Simulation summary

Q: What does r2SCAN give for H_i–H_i in α-CaF2?
A: The complex binding energy for H_i• + H_i• → (H_i-H_i)•• (energy released on pairing) is -0.46 eV, the complex binding energy for H_i′ + H_i• → (H_i-H_i)× (energy released on pairing) is 3.85 eV and the complex binding energy for H_i′ + H_i′ → (H_i-H_i)′′ (energy released on pairing) is -0.16 eV.

Q: What does HSE06 give for Al_Si–Al_Si in α-quartz SiO2 in P3_221?
A: The complex binding energy for Fermi energy at mid-gap (energy released on pairing) is -1.37 eV and the complex binding energy for Fermi energy at the conduction band edge (energy released on pairing) is -1.37 eV.

Task: estimate the PBE0 result for H_i–Li_Ga in monoclinic Ga2O3 (remark: the host may rearrange around Li_Ga–H_i(+2)).
Answer: complex binding energy for Li_Ga• + H_i• → (Li_Ga-H_i)•• (energy released on pairing) 0.41 eV

Q: What does PBE0 give for Cu_i–Zn_Al in alpha-Al2O3 (remark: Zn_Al–Cu_i(+2) can rearrange into a lower defect; Zn_Al–Cu_i can rearrange into a lower defect)?
A: The complex binding energy for Zn_Al× + Cu_i•• → (Zn_Al-Cu_i)•• (energy released on pairing) is 1.32 eV.

Task: estimate the r2SCAN result for Vac_N–Cd_Ga in α-GaN.
Answer: complex binding energy for Cd_Ga× + Vac_N•• → (Cd_Ga-Vac_N)•• (energy released on pairing) 1.81 eV and complex binding energy for Cd_Ga′ + Vac_N• → (Cd_Ga-Vac_N)× (energy released on pairing) 1.82 eV

Task: estimate the PBE0 result for Sr_Hf–C_O in m-HfO2 (remark: the host may rearrange around C_O–Sr_Hf(+1)).
Answer: complex binding energy for C_O••• + Sr_Hf′′ → (C_O-Sr_Hf)• (energy released on pairing) 2.10 eV

Q: What does r2SCAN give for N on O's site next to interstitial H in monoclinic ZrO2 in P21/c?
A: The complex binding energy for N_O• + H_i• → (N_O-H_i)•• (energy released on pairing) is 0.75 eV, the complex binding energy for N_O′ + H_i• → (N_O-H_i)× (energy released on pairing) is 0.81 eV and the complex binding energy for N_O′ + H_i′ → (N_O-H_i)′′ (energy released on pairing) is -0.16 eV.

Task: estimate the r2SCAN result for O_i–Zn_Si in diamond cubic Si in Fd-3m.
Answer: complex binding energy for Zn_Si× + O_i× → (Zn_Si-O_i)× (energy released on pairing) 0.58 eV, complex binding energy for Zn_Si′ + O_i× → (Zn_Si-O_i)′ (energy released on pairing) 0.17 eV and complex binding energy for Zn_Si′′ + O_i× → (Zn_Si-O_i)′′ (energy released on pairing) -0.10 eV

Q: What does HSE06 give for Sc_Mg–N_O in B1 MgO?
A: The complex binding energy for Fermi energy at mid-gap (energy released on pairing) is 1.00 eV, the complex binding energy for Fermi energy at the conduction band edge (energy released on pairing) is 0.73 eV and the complex binding energy for neutral defects (energy released on pairing) is 4.82 eV.

Q: What does HSE06 give for N_O–F_O in wurtzite ZnO (remark: F_O–N_O(+5) has rearranged away from the named sites; F_O–N_O(+5) may not be converged; the host may rearrange around N_O(+3))?
A: The complex binding energy for F_O• + N_O••• + h⁺ → (F_O-N_O)••••• (energy released on pairing) is -1.31 eV.

Task: estimate the HSE06 result for Vac_Zn–N_Se in zinc-blende ZnSe (remark: the host may rearrange around N_Se–v_Zn(0); N_Se–v_Zn can rearrange into a lower defect).
Answer: complex binding energy for neutral defects (energy released on pairing) 0.82 eV

Task: estimate the r2SCAN result for Vac_C–P_Si in 4H-SiC in P6_3mc.
Answer: complex binding energy for P_Si• + Vac_C•• → (P_Si-Vac_C)••• (energy released on pairing) -0.88 eV, complex binding energy for P_Si• + Vac_C• → (P_Si-Vac_C)•• (energy released on pairing) 0.16 eV, complex binding energy for P_Si• + Vac_C× → (P_Si-Vac_C)• (energy released on pairing) 1.01 eV, complex binding energy for P_Si• + Vac_C′ → (P_Si-Vac_C)× (energy released on pairing) 1.57 eV and complex binding energy for P_Si• + Vac_C′′ → (P_Si-Vac_C)′ (energy released on pairing) 1.90 eV

Task: estimate the HSE06 result for Vac_O–Ga_In in cubic In2O3.
Answer: complex binding energy for Fermi level at the host's own trapped hole's level (energy released on pairing) 0.37 eV, complex binding energy for Fermi energy at mid-gap (energy released on pairing) 0.50 eV, complex binding energy for Fermi energy at the conduction band edge (energy released on pairing) 0.41 eV and complex binding energy for neutral defects (energy released on pairing) 0.41 eV

Task: estimate the HSE06 result for La on Hf's site next to Mg on Hf's site in HfZrO4 in Pc (an ordered alloy) (remark: the host may rearrange around Mg_Hf(0)).
Answer: complex binding energy for neutral defects (energy released on pairing) 1.37 eV

Q: What does r2SCAN give for Al_Zn–Al_Zn in zinc-blende ZnS?
A: The complex binding energy for Al_Zn• + Al_Zn• → (Al_Zn-Al_Zn)•• (energy released on pairing) is -0.46 eV.

Q: What does HSE06 give for Ca on La's site next to Ca on La's site in rhombohedral LaAlO3 in R-3c?
A: The complex binding energy for Ca_La′ + Ca_La′ → (Ca_La-Ca_La)′′ (energy released on pairing) is -0.16 eV.

Task: estimate the PBE0 result for H_i–F_O in rutile SnO2 in P4_2/mnm.
Answer: complex binding energy for F_O• + H_i• → (F_O-H_i)•• (energy released on pairing) -0.34 eV

Task: estimate the r2SCAN result for H_i–F_O in zircon-type ZrSiO4.
Answer: complex binding energy for F_O• + H_i• → (F_O-H_i)•• (energy released on pairing) -0.24 eV, complex binding energy for F_O• + H_i′ → (F_O-H_i)× (energy released on pairing) 1.32 eV and complex binding energy for F_O× + H_i′ → (F_O-H_i)′ (energy released on pairing) 1.14 eV

Q: What does HSE06 give for S_As–S_As in zinc-blende GaAs in F-43m?
A: The complex binding energy for Fermi energy at the valence band edge (energy released on pairing) is -0.28 eV and the complex binding energy for Fermi energy at mid-gap (energy released on pairing) is -0.28 eV.

Task: estimate the HSE06 result for Vac_O–F_O in α-quartz GeO2 (remark: F_O–v_O(+3) may not be converged).
Answer: complex binding energy for F_O• + Vac_O•• → (F_O-Vac_O)••• (energy released on pairing) -0.45 eV

Task: estimate the HSE06 result for Vac_Y–Vac_O in cubic Y2O3 in Ia-3 (remark: the host may rearrange around v_O–v_Y(+3); the host may rearrange around v_Y(+1)).
Answer: complex binding energy for Vac_O•• + Vac_Y• → (Vac_O-Vac_Y)••• (energy released on pairing) 1.16 eV

Q: What does HSE06 give for Na on Cd's site next to Na on Cd's site in zinc-blende CdTe in F-43m (remark: a lower state of Na_Cd–Na_Cd(0) may be missing)?
A: The complex binding energy for Na_Cd′ + Na_Cd′ + 2 h⁺ → (Na_Cd-Na_Cd)× (energy released on pairing) is 0.90 eV.

Task: estimate the HSE06 result for Vac_Al–Ca_Al in wurtzite AlN in P6_3mc (remark: the host may rearrange around Ca_Al–v_Al(0); Ca_Al–v_Al can rearrange into a lower defect; v_Al can rearrange into a lower defect).
Answer: complex binding energy for Ca_Al× + Vac_Al× → (Ca_Al-Vac_Al)× (energy released on pairing) 1.47 eV

Task: estimate the r2SCAN result for F_O–B_Si in sinoite (Si2N2O) (remark: B_Si–F_O(-2) is lower with its parts further apart; the host may rearrange around B_Si–F_O(-2)).
Answer: complex binding energy for B_Si′ + F_O′ → (B_Si-F_O)′′ (energy released on pairing) -1.59 eV